Simulation summary

Co24Ni5 [I-43m]
functional: r2SCAN
bulk modulus: 211 GPa

C16H13IN2S [P-1]
functional: r2SCAN+rVV10
electrons per atom (filled shells, S 3p): 3.8
band centre from the valence band top (filled shells, S 3p): -3.74 eV
electrons per atom (filled shells, I 5p): 5.7
band centre from the valence band top (filled shells, I 5p): -0.19 eV

Ho-Pd-Bi compound Ho$_{5}$PdBi$_{2}$ [No. 62]
functional: r2SCAN+rVV10
states at the Fermi level per eV per atom of its element (Ho 5d): 0.67
states at the Fermi level per eV per atom of its element (Pd 4d): 0.12
states at the Fermi level per eV per atom of its element (Bi 6s): 0.008
states at the Fermi level per eV per atom of its element (Bi 6p): 0.079

lithium calcium europium germanide Li$_{4}$CaEuGe$_{2}$ [No. 25]
functional: HSE06
calculated band gap: 0.00 eV

zirconium tungstate [No. 31]
functional: r2SCAN shifted to the HSE06 gap
onset of direct absorption at 1 per μm: 5.20 eV
calculated onset above band gap: 0.25 eV
onset of direct absorption at 10 per μm: 5.48 eV
direct absorption at 589 nm: 0.00 per μm
efficiency of an ideal solar cell 0.5 μm thick by direct absorption: 0.0 %

sulphotsumoite (Bi$_{3}$Te$_{2}$S)
functional: r2SCAN+rVV10
mean Bader charge (Bi): 0.64 e
mean Bader charge (Te): -0.46 e
mean Bader charge (S): -1.00 e

ZrPt$_{2}$S$_{2}$Se$_{4}$ [No. 8], atomically thin sheet, 1 layer thick
functional: PET-MAD-S 1.6+D3(BJ) (machine-learned potential)
cleavage energy: 0.44 J/m²

MgO2 [Pnnm]
functional: r2SCAN
bulk modulus: 141 GPa

a-Fe$_{65}$B$_{26}$Cr$_{9}$
functional: r2SCAN
remark: a learned potential made the glass; this method failed its lab check
vibrational thermal conductivity at 300 K: 0.90 W/(m K)

nickel titanium vanadium sulfide NiTiVS$_{4}$ [No. 74]
functional: r2SCAN + spin-orbit coupling
spin magnetisation: 0.10 T

Y6BiSe5 [C2/m]
functional: r2SCAN+rVV10
interband ε2 (3 eV): 5.5
interband ε2 (5 eV): 6.7

ytterbium gallium carbide Yb$_{3}$GaC [No. 221]
functional: r2SCAN
states at the Fermi level: 2.21 per eV per atom

Li-Au compound Li$_{3}$Au [No. 225]
functional: r2SCAN
calculated band gap: 0.00 eV

CaGa4O7 [C2/c], holes
functional: r2SCAN + spin-orbit coupling
highest power factor over relaxation time (300 K): 11 ×10¹⁰ W/(m K² s)
highest power factor over relaxation time (600 K): 14 ×10¹⁰ W/(m K² s)
highest power factor over relaxation time (900 K): 14 ×10¹⁰ W/(m K² s)

BiIn2RuO8 [Cmmm]
functional: HSE06
sizes of the largest moments within atomic spheres (Ru): 0.59 μB

Ca4(CN2)N2 [Pnma]
functional: r2SCAN + spin-orbit coupling
valence spin splitting: 0.00 meV
valence spin splitting coefficient α: 0.00 eV Å
conduction spin splitting: 0.00 meV
conduction spin splitting coefficient α: 0.00 eV Å

infinite-layer SrCuO2 [P4/mmm]
functional: HSE06
sizes of the largest moments within atomic spheres (Cu): 0.64 μB

Y3Rh3In2Sn [Amm2]
functional: r2SCAN
unscreened plasma energy of free electrons: 3.18 eV
least unscreened plasma energy over polarisations: 2.40 eV
lowest plasmon: 13.47 eV
sunlight absorbed by an opaque piece: 43 %
daylight through a 10 nm film: 27 %
width of hyperbolic range: 0.00 eV

Cu-Al compound CuAl [No. 12]
functional: r2SCAN
plasma frequency: 6.44 eV
rms Fermi velocity: 9.44 ×10⁵ m/s
resistivity times mean free path: 12.0 ×10⁻¹⁶ Ω m²
lowest plasma frequency: 5.91 eV
highest plasma frequency: 7.21 eV
resistivity times mean free path along best axis: 10.0 ×10⁻¹⁶ Ω m²

potassium lithium zinc selenide KLiZnSe$_{2}$ [No. 119]
functional: r2SCAN + spin-orbit coupling
valence spin splitting: 0.00 meV
conduction spin splitting: 0.00 meV
conduction spin splitting coefficient α: 0.06 eV Å

L12 trinickel silicide
functional: r2SCAN+rVV10
formation energy: -0.45 eV per atom
measured: formation enthalpy = -149 kJ/mol (298 K)

C$_{10}$H$_{8}$Cl$_{2}$N$_{2}$S$_{2}$Sn [No. 15]
functional: r2SCAN+rVV10
field gradient Vzz (S): 17.9 ×10²¹ V/m²
field gradient's asymmetry (S): 0.72
quadrupole coupling size (S): 30.0 MHz
highest NQR line (S): 16.3 MHz
field gradient Vzz (Cl): 17.5 ×10²¹ V/m²
field gradient's asymmetry (Cl): 0.02

Pt3CuAl [Cmcm]
functional: r2SCAN
states at Fermi level with spin-orbit coupling: 0.40 per eV per atom
cohesive energy with spin-orbit coupling: 5.18 eV/atom

NpH2Br6 [Pnnm]
functional: r2SCAN+rVV10
energy above hull: 29 meV/atom
cohesive energy: 3.03 eV/atom
density: 4.73 g/cm³
formation energy with spin-orbit coupling: -0.972 eV/atom